DFT results

Formula; Space group; System; Functional; Remark; Result; experiment
CoNiAl4; P4/mmm; -; PBEsol+DMFT; -; Sommerfeld coefficient 9.024 mJ/(mol K²); -
ZnNi4O5; C2/m; -; r2SCAN+U; -; "heat capacity Cv at 50 K 18 J/(mol K); heat capacity Cv at 100 K 77 J/(mol K); heat capacity Cv at 200 K 165 J/(mol K); heat capacity Cv at 298 K 204 J/(mol K); heat capacity Cv at 600 K 236 J/(mol K); heat capacity Cv at 1000 K 245 J/(mol K)"; -
AgIn2 with 4/8 substitution of Ag atoms by Pt; -; -; DFT-r2SCAN; it fails the test of stability; "(V_compound − V_elements)/V_elements -6.93 %; enthalpy of formation -0.266 eV/atom; energy relative to competing phases 0.060 eV/atom"; -
rutile VO2; P42/mnm; lattice fixed to that of CrO2; PBEsol+DMFT; -; Sommerfeld coefficient 23.982 mJ/(mol K²); -
CoNi; P4/nmm; -; PBEsol+DMFT; -; Sommerfeld coefficient 38.82 mJ/(mol K²); -
La4CoGe; C2/c; -; DFT-r2SCAN; -; "energy above the ground-state hull 80 meV atom⁻¹; cohesive energy of the solid 4.40 eV/atom; N(EF) 0.65 per eV per atom; bare electronic specific heat coefficient γ 9.18 mJ/(mol K²); calculated density 6.45 g/cm3"; -
Lu; R-3m; -; DFT-r2SCAN; -; "energy above the ground-state hull 14 meV atom⁻¹; cohesive energy of the solid 4.32 eV/atom; N(EF) 0.69 per eV per atom; bare electronic specific heat coefficient γ 1.63 mJ/(mol K²); calculated density 10 g/cm3"; "Lu (P63/mmc): Sommerfeld coefficient = 8.194 mJ/(mol K²); Lu (hcp, P63/mmc): cohesive energy = 4.432 eV per atom (heat of sublimation); Lu (phase not stated): density = 9840 kg/m³ (polycrystal, 100 K)"
CaCu5In; R-3m; -; DFT-r2SCAN; -; "energy above the ground-state hull 15 meV atom⁻¹; cohesive energy of the solid 3.58 eV/atom; N(EF) 0.38 per eV per atom; bare electronic specific heat coefficient γ 6.23 mJ/(mol K²); calculated density 7.25 g/cm3"; -
NiPtPdCu; F-43m; -; PBEsol+DMFT; -; Sommerfeld coefficient 28.116 mJ/(mol K²); -
stannite Cu2CdSiTe4; -; -; r2SCAN+rVV10, harmonic, at constant volume; -; constant-volume heat capacity at 298 K (r2SCAN, harmonic approximation) 189.6 J/(mol K); -
cubic Laves phase LaAl2; Fd-3m; -; r2SCAN+rVV10, quasi-harmonic to first order, at constant pressure, with the electrons' part, if any; -; r2SCAN-calculated heat capacity Cp at 300 K 72.0 J/(mol K); heat capacity = 73.71 J/(mol K) (298 K)
K2S3; Cmc21; -; r2SCAN+rVV10; -; "heat capacity Cv at 50 K 44.0 J/(mol K); heat capacity Cv at 100 K 81.5 J/(mol K); heat capacity Cv at 200 K 107.0 J/(mol K); heat capacity Cv at 298 K 115.5 J/(mol K); heat capacity Cv at 600 K 122.0 J/(mol K); heat capacity Cv at 1000 K 124.0 J/(mol K)"; -